When In3Rh4Dy (Im-3m) is calculated with PBEsol, harmonic, the edge ratio ν_high/ν_low of the lowest-frequency vibrational band gap calculated with PBEsol (1 if no gap opens) is 1, the phonon zero-point energy (ZPE) with the PBEsol functional is 24.9 meV atom⁻¹ and the vibrational entropy at 298 K (PBEsol) is 300.0 J/(mol K).
We ran PBEsol, harmonic on half-Heusler IrHfSb (element: Sb) and found that its edge ratio ν_high/ν_low of the lowest-frequency vibrational band gap calculated with PBEsol (1 if no gap opens) is 1.05, its phonon zero-point energy (ZPE) with the PBEsol functional is 26.9 meV atom⁻¹, its vibrational entropy at 298 K (PBEsol) is 107.4 J/(mol K), its mean vibration frequency ⟨ω⟩ of antimony atoms with the PBEsol functional is 160 cm^-1, its Sb-sublattice mean force constant with the PBEsol functional is 195 N/m and its PBEsol rms displacement of Sb along one axis at 0 K is 0.0311 angstrom.
We ran PBEsol, harmonic on TiZr5O2 (P2221) and found that its edge ratio ν_high/ν_low of the lowest-frequency vibrational band gap calculated with PBEsol (1 if no gap opens) is 1.45, its phonon zero-point energy (ZPE) with the PBEsol functional is 44.1 meV atom⁻¹ and its vibrational entropy at 298 K (PBEsol) is 214.4 J/(mol K).
When Co2Y2Ca (R-3m) (element: Ca) is calculated with PBEsol, harmonic, the edge ratio ν_high/ν_low of the lowest-frequency vibrational band gap calculated with PBEsol (1 if no gap opens) is 1, the phonon zero-point energy (ZPE) with the PBEsol functional is 27.3 meV atom⁻¹, the vibrational entropy at 298 K (PBEsol) is 181.0 J/(mol K), the mean vibration frequency ⟨ω⟩ of calcium atoms with the PBEsol functional is 116 cm^-1, the Ca-sublattice mean force constant with the PBEsol functional is 34 N/m and the PBEsol rms displacement of Ca along one axis at 0 K is 0.0625 angstrom.
We ran PBEsol, harmonic on ZnRb2F6 (Fm-3m) and found that its edge ratio ν_high/ν_low of the lowest-frequency vibrational band gap calculated with PBEsol (1 if no gap opens) is 1.43, its phonon zero-point energy (ZPE) with the PBEsol functional is 37.1 meV atom⁻¹, its vibrational entropy at 298 K (PBEsol) is 307.8 J/(mol K) and its PBEsol harmonic phonon heat capacity CV at 298 K is 202.5 J/(mol K).
We ran PBEsol, harmonic on B2 ZnY (at: M) and found that its edge ratio ν_high/ν_low of the lowest-frequency vibrational band gap calculated with PBEsol (1 if no gap opens) is 1, its phonon zero-point energy (ZPE) with the PBEsol functional is 21.0 meV atom⁻¹, its vibrational entropy at 298 K (PBEsol) is 84.0 J/(mol K), its PBEsol harmonic phonon heat capacity CV at 298 K is 48.6 J/(mol K) and its lowest phonon frequency at the M point (PBEsol, negative values denote imaginary modes) is 42 cm^-1.
When RhRuSb2 (P21/m) (element: Sb) is calculated with PBEsol, harmonic, the edge ratio ν_high/ν_low of the lowest-frequency vibrational band gap calculated with PBEsol (1 if no gap opens) is 1, the phonon zero-point energy (ZPE) with the PBEsol functional is 29.5 meV atom⁻¹, the vibrational entropy at 298 K (PBEsol) is 135.6 J/(mol K), the mean vibration frequency ⟨ω⟩ of antimony atoms with the PBEsol functional is 155 cm^-1, the Sb-sublattice mean force constant with the PBEsol functional is 191 N/m and the PBEsol rms displacement of Sb along one axis at 0 K is 0.0323 angstrom.
We ran PBEsol, harmonic on CuLa2KTeS3 (Cmcm) (element: Cu) and found that its edge ratio ν_high/ν_low of the lowest-frequency vibrational band gap calculated with PBEsol (1 if no gap opens) is 1.08, its phonon zero-point energy (ZPE) with the PBEsol functional is 26.6 meV atom⁻¹, its vibrational entropy at 298 K (PBEsol) is 312.8 J/(mol K), its mean vibration frequency ⟨ω⟩ of copper atoms with the PBEsol functional is 102 cm^-1, its Cu-sublattice mean force constant with the PBEsol functional is 49 N/m and its PBEsol rms displacement of Cu along one axis at 0 K is 0.0568 angstrom.